Al₅CuSe₈ (C2, no. 5) | DFT-r2SCAN | second-order elastic constant C44: 37.6 GPa | second-order elastic constant C55: 17.0 GPa | second-order elastic constant C66: 38.0 GPa | second-order elastic constant C15: 0.4 GPa | second-order elastic constant C25: 0.0 GPa | second-order elastic constant C35: -0.2 GPa
quadruple perovskite Mn₄Cu₃DyO₁₂ | r2SCAN+U | second-order elastic constant C11: 359 GPa | second-order elastic constant C12: 153 GPa | second-order elastic constant C44: 113 GPa
AlZn₂Cu₆ (C2/m, no. 12) | DFT-r2SCAN | second-order elastic constant C46: -7.1 GPa
SrLa2Ru (P-3m1) | DFT-r2SCAN | second-order elastic constant C11: 53.0 GPa | second-order elastic constant C12: 20.0 GPa | second-order elastic constant C13: 13.6 GPa | second-order elastic constant C33: 24.9 GPa | second-order elastic constant C44: 8.3 GPa | second-order elastic constant C14: -6.0 GPa
RuZrGe (Ima2, no. 46) | DFT-r2SCAN | second-order elastic constant C44: 99.8 GPa | second-order elastic constant C55: 111 GPa | second-order elastic constant C66: 114 GPa
Bi14PdBr16 (P-1) | r2SCAN+rVV10 | second-order elastic constant C44: 7.1 GPa | second-order elastic constant C55: 6.2 GPa | second-order elastic constant C66: 6.3 GPa | second-order elastic constant C14: 0.1 GPa | second-order elastic constant C15: -0.7 GPa | second-order elastic constant C16: 0.8 GPa
Ca2NiAsO6 (P21/m) | r2SCAN+U | second-order elastic constant C11: 263 GPa | second-order elastic constant C12: 112 GPa | second-order elastic constant C13: 106 GPa | second-order elastic constant C22: 289 GPa | second-order elastic constant C23: 89.6 GPa | second-order elastic constant C33: 239 GPa
Y6Bi5Sb (C2/m) | r2SCAN+rVV10 | second-order elastic constant C46: 18.8 GPa
SnCa₂O₄ (Pbam, no. 55) | DFT-r2SCAN | second-order elastic constant C11: 260 GPa | second-order elastic constant C12: 90.0 GPa | second-order elastic constant C13: 60.7 GPa | second-order elastic constant C22: 185 GPa | second-order elastic constant C23: 92.9 GPa | second-order elastic constant C33: 266 GPa
Nb₆Si₅ (Ibam, no. 72) | DFT-r2SCAN | second-order elastic constant C44: 91.2 GPa | second-order elastic constant C55: 123 GPa | second-order elastic constant C66: 119 GPa
C₁₁H₁₄N₂O₄ (P2₁, no. 4) | r2SCAN+rVV10 | second-order elastic constant C46: -4.1 GPa
Ga₂CoMgBa (P4/mmm, no. 123) | DFT-r2SCAN | second-order elastic constant C11: 164 GPa | second-order elastic constant C12: 11.2 GPa | second-order elastic constant C13: 9.8 GPa | second-order elastic constant C33: 143 GPa | second-order elastic constant C44: 26.9 GPa | second-order elastic constant C66: 31.4 GPa
Al₄PtCoY₂ (Amm2, no. 38) | DFT-r2SCAN | second-order elastic constant C44: 41.4 GPa | second-order elastic constant C55: 61.3 GPa | second-order elastic constant C66: 97.0 GPa
LaPt3Si2 (C2/m) | DFT-r2SCAN | second-order elastic constant C46: 3.0 GPa
Zr₅HfN₆ (C2/m, no. 12) | DFT-r2SCAN | second-order elastic constant C46: 45.6 GPa
Zn₂Ca (Imma, no. 74) | DFT-r2SCAN | second-order elastic constant C44: 24.3 GPa | second-order elastic constant C55: 33.7 GPa | second-order elastic constant C66: 18.0 GPa
Al₃Zn₂Y₃ (Cmcm, no. 63) | DFT-r2SCAN | second-order elastic constant C44: 45.7 GPa | second-order elastic constant C55: 70.9 GPa | second-order elastic constant C66: 59.2 GPa
BaAu2InS4 (I222) | r2SCAN+rVV10 | second-order elastic constant C11: 102 GPa | second-order elastic constant C12: 42.4 GPa | second-order elastic constant C13: 27.5 GPa | second-order elastic constant C22: 69.1 GPa | second-order elastic constant C23: 26.0 GPa | second-order elastic constant C33: 56.8 GPa
chalcopyrite AlCuTe₂ | r2SCAN+rVV10 | second-order elastic constant C11: 82.0 GPa | second-order elastic constant C12: 46.4 GPa | second-order elastic constant C13: 47.7 GPa | second-order elastic constant C33: 81.9 GPa | second-order elastic constant C44: 36.8 GPa | second-order elastic constant C66: 36.2 GPa
InMg₅Sc₂ (Amm2, no. 38) | DFT-r2SCAN | second-order elastic constant C44: 16.2 GPa | second-order elastic constant C55: 30.3 GPa | second-order elastic constant C66: 21.0 GPa
Al₅NiCo₄ (P4/mmm, no. 123) | DFT-r2SCAN | second-order elastic constant C11: 293 GPa | second-order elastic constant C12: 127 GPa | second-order elastic constant C13: 124 GPa | second-order elastic constant C33: 278 GPa | second-order elastic constant C44: 154 GPa | second-order elastic constant C66: 153 GPa
TiMgLa₂O₆ (P2₁/c, no. 14) | DFT-r2SCAN | second-order elastic constant C44: 105 GPa | second-order elastic constant C55: 101 GPa | second-order elastic constant C66: 84.5 GPa | second-order elastic constant C15: -2.1 GPa | second-order elastic constant C25: 1.4 GPa | second-order elastic constant C35: -2.6 GPa
Cd₂CaSb₂ (P3̄m1, no. 164) | r2SCAN+rVV10 | second-order elastic constant C11: 88.7 GPa | second-order elastic constant C12: 33.7 GPa | second-order elastic constant C13: 25.6 GPa | second-order elastic constant C33: 75.4 GPa | second-order elastic constant C44: 17.8 GPa | second-order elastic constant C14: 1.4 GPa
GaNiF₆ (R3̄, no. 148) | r2SCAN+U | second-order elastic constant C15: 0.6 GPa
SnCsS₃ (P1̄, no. 2) | r2SCAN+rVV10 | second-order elastic constant C24: 5.0 GPa | second-order elastic constant C25: -1.3 GPa | second-order elastic constant C26: -1.3 GPa | second-order elastic constant C34: -4.2 GPa | second-order elastic constant C35: 4.0 GPa | second-order elastic constant C36: 0.6 GPa
ScY₂Te₄ (C2/m, no. 12) | r2SCAN+rVV10 | second-order elastic constant C44: 31.6 GPa | second-order elastic constant C55: 30.8 GPa | second-order elastic constant C66: 23.7 GPa | second-order elastic constant C15: -5.5 GPa | second-order elastic constant C25: 7.1 GPa | second-order elastic constant C35: 12.0 GPa
YScSe3 (C2/m) | r2SCAN+rVV10 | second-order elastic constant C44: 37.2 GPa | second-order elastic constant C55: 32.7 GPa | second-order elastic constant C66: 32.2 GPa | second-order elastic constant C15: -2.3 GPa | second-order elastic constant C25: 6.7 GPa | second-order elastic constant C35: 1.5 GPa
Os₂LaB₂ (Fddd, no. 70) | DFT-r2SCAN | second-order elastic constant C44: 46.5 GPa | second-order elastic constant C55: 73.1 GPa | second-order elastic constant C66: 84.4 GPa
SnMg₂O₄ (P4₁22, no. 91) | DFT-r2SCAN | second-order elastic constant C11: 259 GPa | second-order elastic constant C12: 68.5 GPa | second-order elastic constant C13: 113 GPa | second-order elastic constant C33: 216 GPa | second-order elastic constant C44: 96.9 GPa | second-order elastic constant C66: 51.7 GPa
Al₃Zn₃Zr₂ (Pmmm, no. 47) | DFT-r2SCAN | second-order elastic constant C44: 91.3 GPa | second-order elastic constant C55: 88.6 GPa | second-order elastic constant C66: 87.1 GPa
SnSrAs (P4/nmm, no. 129) | r2SCAN+rVV10 | second-order elastic constant C11: 71.3 GPa | second-order elastic constant C12: 48.5 GPa | second-order elastic constant C13: 9.9 GPa | second-order elastic constant C33: 112 GPa | second-order elastic constant C44: 17.1 GPa | second-order elastic constant C66: 46.4 GPa
La4PdAg3 (Pmm2) | DFT-r2SCAN | second-order elastic constant C11: 61.3 GPa | second-order elastic constant C12: 42.8 GPa | second-order elastic constant C13: 51.1 GPa | second-order elastic constant C22: 75.1 GPa | second-order elastic constant C23: 49.4 GPa | second-order elastic constant C33: 73.6 GPa